Simulation summary

crystal & space group & system & theory & remark & result \\
\hline
rock-salt magnesium oxide (100)/half-Heusler LiAlGe(100) interface & - & - & r2SCAN+rVV10 & - & work of separation (WoS) 0.882 J m-2; shortest film–substrate distance 1.88 Å; interface dipole potential -2.15 eV \\
tetragonal YCuIn2 & I4/mmm & - & DFT-r2SCAN & - & net magnetization 0.0 μB per atom \\
monoclinic FrCrF6 & C2/m & - & r2SCAN+U & - & hole effective density of states (Nv) at 300 K 1.6e+21 per cm³; spacing between the uppermost valence band and the next one of like spin 1.25 eV; ΔE to VB top of opposite spin 1.25 eV \\
monoclinic Rb3Ca2PuO6 & C2/m & - & DFT-r2SCAN & - & spacing between the uppermost valence band and the next one of like spin 0.01 eV \\
substitutional As on the Si site at the MoSi2(001)/Si(110) interface & - & 1.59×10¹⁴ per cm² & DFT-r2SCAN & a nearly equal site gives another shift; an idealized interface; this method failed its lab check & n-type Schottky barrier Φ_Bn 0.19 eV; barrier height for hole injection from the contact 0.59 eV \\
bcc tantalum(110)/cubic carbon(110) interface & - & - & r2SCAN+rVV10 & - & shortest film–substrate distance 2.06 Å \\
tetragonal SrMg2InGa & I4mm & - & DFT-r2SCAN & - & unscreened Drude plasma energy 5.00 eV; lowest unscreened intraband plasma energy over electric-field directions 4.61 eV; lowest plasmon frequency 11.37 eV; localized surface plasmon resonance quality factor −ε_1/ε_2 at 633 nm 0.53; solar absorptance α_s (opaque) 41 %; luminous transmittance of a 10 nm thick film 29 % \\
CsCrOsO6 & P312 & - & DFT-r2SCAN & - & m_e* (∥ ab) 19 mₑ; electron m* (∥ c) 41 mₑ \\
orthorhombic Ba6SbS4 & Cmcm & - & r2SCAN+rVV10 & - & 5p-projected electron count per Ba site in the occupied bands 6.0; barycentre of the filled part of the Ba 5p band referenced to the Fermi energy -14.28 eV; 5s-projected electron count per Sb site in the occupied bands 1.8; barycentre of the filled part of the Sb 5s band referenced to the Fermi energy -8.54 eV; 5p-projected electron count per Sb site in the occupied bands 4.9; barycentre of the filled part of the Sb 5p band referenced to the Fermi energy -1.75 eV \\
monoclinic Cu2FeBr6 & C2/c & - & r2SCAN+U+rVV10 & - & first-neighbor distance r(Cu–Br) 2.36 Å; first-neighbor distance r(Fe–Br) 2.36 Å \\
KYS2 & R-3m & holes & r2SCAN + SOC & - & Seebeck coefficient α for a doping density of 1e+18/cm³ at 600 K 651 μV K⁻¹; Seebeck coefficient α for a doping density of 1e+19/cm³ at 600 K 454 μV K⁻¹; Seebeck coefficient α for a doping density of 1e+20/cm³ at 600 K 265 μV K⁻¹; Seebeck coefficient α for a doping density of 1e+21/cm³ at 600 K 113 μV K⁻¹ \\
rhombohedral GdCuO2 & R-3m & - & DFT-r2SCAN & - & V/N 16 A^3/atom \\
tetragonal Ir2Pt & I4/mmm & - & DFT-r2SCAN & - & interband contribution to ε_2 at 3 eV 16; interband contribution to ε_2 at 5 eV 5.9 \\
tetragonal ThNI & P4/nmm & I self-interstitial (I_i) & r2SCAN+rVV10 with HSE06 band edges & - & zero-phonon line energy E_ZPL for capture of a hole by the defect with charge -1 2.12 eV; relaxation energy for hole capture in charge state -1 0.98 eV; emission peak energy for radiative hole capture in charge state -1 1.14 eV; emission FWHM at 300 K for hole capture in charge state -1 0.54 eV \\
double perovskite La2CoRuO6 & - & - & r2SCAN+U & - & enthalpy of formation -2.6 eV/atom \\
Er5Tl3 & P63/mcm & - & DFT-r2SCAN & - & real relative permittivity (n² − k²) at 633 nm 1.1; imaginary permittivity ε″ at 633 nm 18 \\
monoclinic KW6O14(PO4)2 & Pm & - & r2SCAN+U & - & 3p-projected electron count per K site in the occupied bands 6.0; barycentre of the filled part of the K 3p band referenced to the Fermi energy -14.13 eV; 5d-projected electron count per W site in the occupied bands 3.1; barycentre of the filled part of the W 5d band referenced to the Fermi energy -6.60 eV; 3p-projected electron count per P site in the occupied bands 1.0; barycentre of the filled part of the P 3p band referenced to the Fermi energy -8.25 eV \\
Ho3TaO7 & C2221 & - & DFT-r2SCAN & - & main Raman peak position 801 cm-1; strongest Raman peak area as % of total spectral area 23; Raman efficiency (strongest line) 120 ×10⁻⁹ per cm per sr; sum of the scattering efficiencies of all Raman lines 540 ×10⁻⁹ per cm per sr; isotropic average of the electronic dielectric tensor 4.21 \\
aluminum arsenide/Al0.75In0.25As, (001) orientation, at the in-plane lattice constant of GaAs & - & - & HSE06 + SOC & - & conduction band discontinuity ΔE_c (positive if higher in the second layer) 0.070 eV; valence band discontinuity ΔE_v (positive if higher in the first layer) -0.251 eV; calculated band gap E_g of the first layer 1.971 eV; calculated band gap E_g of the second layer 1.791 eV \\
ScMo2O7F & P2/c & electrons & HSE06 + SOC & - & (PF/τ)_max (300 K) 9.1 ×10¹⁰ W/(m K² s); (PF/τ)_max (600 K) 16 ×10¹⁰ W/(m K² s); (PF/τ)_max (900 K) 22 ×10¹⁰ W/(m K² s) \\
tetragonal HfNbGa6 & P4/mmm & - & DFT-r2SCAN & - & PDOS(E_F) of hafnium 5d orbitals per eV per atom of Hf 0.36; PDOS(E_F) of niobium 4d orbitals per eV per atom of Nb 0.48; PDOS(E_F) of gallium 4s orbitals per eV per atom of Ga 0.007; PDOS(E_F) of gallium 4p orbitals per eV per atom of Ga 0.065 \\
rhombohedral HgGa4P4Se & R3m & La on the Hg site (LaHg), in the growth that favours it most & r2SCAN with HSE06 band edges & - & formation energy E_f of the defect with charge +1 for a Fermi level at the top of the valence band 1.50 eV; formation energy E_f of the defect with charge -1 for a Fermi level at the top of the valence band 4.26 eV \\
BiSbSe3S & Cm & temperature: 600, bands: hse06, carriers: electrons, doping: 19 & phonons at Γ and the response to a field (r2SCAN+rVV10) & - & low-frequency dielectric constant used as input to AMSET 68.2; effective polar phonon energy 18 meV \\
cubic Tl2TeCl6 & Fm-3m & holes & r2SCAN + SOC & - & Seebeck coefficient α for a doping density of 1e+18/cm³ at 900 K 794 μV K⁻¹; Seebeck coefficient α for a doping density of 1e+19/cm³ at 900 K 595 μV K⁻¹; Seebeck coefficient α for a doping density of 1e+20/cm³ at 900 K 396 μV K⁻¹; Seebeck coefficient α for a doping density of 1e+21/cm³ at 900 K 192 μV K⁻¹ \\
orthorhombic Nb7C2N5 & Immm & +2% biaxial strain in the (010) plane, other dimensions held & PET-OMAD-S (machine-learned potential) & - & E(ε) − E(0) 17.48 meV per atom; mean in-plane stress (negative in compression) 12.18 GPa \\
Zr2Ni17 & R-3m & - & DFT-r2SCAN & - & 4d-projected electron count per Zr site in the occupied bands 3.0; barycentre of the filled part of the Zr 4d band referenced to the Fermi energy -2.92 eV; 3d-projected electron count per Ni site in the occupied bands 8.8; barycentre of the filled part of the Ni 3d band referenced to the Fermi energy -2.20 eV \\
MgNi4Ag & F-43m & - & DFT-r2SCAN & - & interband contribution to ε_2 at 0.5 eV 136; interband contribution to ε_2 at 0.75 eV 62; interband contribution to ε_2 at 1 eV 39; interband contribution to ε_2 at 1.25 eV 29; interband contribution to ε_2 at 1.5 eV 19; interband contribution to ε_2 at 2 eV 17 \\
tetragonal La2AuCu2 & P4/mbm & - & mBEEF & - & average DOS within approximately ±0.4 eV of the Fermi level 0.738 states/eV per atom \\
orthorhombic K2CrCl5·H2O & Pnma & - & r2SCAN+U & - & 3p-projected electron count per K site in the occupied bands 6.0; DOS-weighted average of E − E_VBM over occupied K 3p states -11.40 eV; 3d-projected electron count per Cr site in the occupied bands 4.2; DOS-weighted average of E − E_VBM over occupied Cr 3d states -1.65 eV; 2p-projected electron count per O site in the occupied bands 5.0; DOS-weighted average of E − E_VBM over occupied O 2p states -5.00 eV \\
hexagonal La2O3 & - & diffusion of interstitial F, singly negative & DFT-HSE06 & this method missed its lab check & E_m in the (0 0 1) plane 0.95 eV \\
trigonal WMo2Te2Se4 & P3m1 & - & r2SCAN+rVV10 shifted to the HSE06 gap & - & calculated energy difference ΔE (absorption onset minus band gap) 0.67 eV; photon energy at which the direct absorption coefficient reaches 10 μm⁻¹ 1.66 eV; direct absorption coefficient at 589 nm 24 per μm; theoretical maximum power conversion efficiency of a 0.5 μm thick solar cell from direct absorption 15.8 % \\
a-Si0.89Ca0.11O0.6N0.86 & - & - & r2SCAN+rVV10 & a learned potential made the glass & mass per unit volume 2.86 g/cm³ \\